Q: What does DFT (r2SCAN) give for LaPaS₃ (#62)?
A: The E above hull is 22 meV/atom, the E_coh is 6.04 eV per atom, the total DOS at the Fermi energy is 0.13 per eV per atom, the Sommerfeld parameter γ from the bare DOS at EF is 1.50 mJ/(mol K²), the density is 6.48 g/cc and the formation energy E_f calculated with spin–orbit coupling (SOC) is -2.200 eV per atom.

Q: What does r2SCAN+rVV10 give for Cd3ZnTe4 (P-43m)?
A: The heat capacity at constant volume (50 K) is 100.8 J/(mol K), the heat capacity at constant volume (100 K) is 160.0 J/(mol K), the heat capacity at constant volume (200 K) is 188.0 J/(mol K), the heat capacity at constant volume (298 K) is 194.4 J/(mol K), the heat capacity at constant volume (600 K) is 198.4 J/(mol K) and the heat capacity at constant volume (1000 K) is 199.2 J/(mol K).

Task: estimate the PBEsol+DMFT result for PRhRu (#216).
Answer: electronic specific heat coefficient 8.109 mJ/(mol K²)

Task: estimate the PET-MAD, harmonic, on a structure that the potential relaxed and DFT didn't result for CO₄Ta (#136).
Answer: edge ratio ν_high/ν_low of the lowest-lying vibrational band gap predicted by an ML potential (1 for a gapless spectrum) 1.14, MLIP zero-point energy E_ZPE 94.3 meV/atom and harmonic lattice entropy at 298 K from ML force field phonons 108.6 J/(mol K)

Q: What does DFT (r2SCAN) give for C₂Ti₃ (#12)?
A: The E above hull is 0.0 meV/atom, the E_coh is 6.76 eV per atom, the total DOS at the Fermi energy is 0.42 per eV per atom, the Sommerfeld parameter γ from the bare DOS at EF is 5.00 mJ/(mol K²) and the density is 4.59 g/cc.

Task: estimate the DFT (r2SCAN) result for Ca5Pt2 (C2/c).
Answer: vibrational entropy S_vib at T = 50 K 44.8 J/(mol K), vibrational entropy S_vib at T = 100 K 116.9 J/(mol K), vibrational entropy S_vib at T = 200 K 219.1 J/(mol K), vibrational entropy S_vib at T = 298 K 285.6 J/(mol K), vibrational entropy S_vib at T = 600 K 405.3 J/(mol K) and vibrational entropy S_vib at T = 1000 K 493.5 J/(mol K)

Q: What does PBEsol+DMFT give for CoPt3Ni2V3 (Imm2)?
A: The electronic specific heat coefficient is 41.679 mJ/(mol K²).

Task: estimate the r2SCAN, harmonic, at constant volume result for SiTaZr (#139).
Answer: harmonic vibrational heat capacity at 298 K calculated with r2SCAN 67.8 J/(mol K)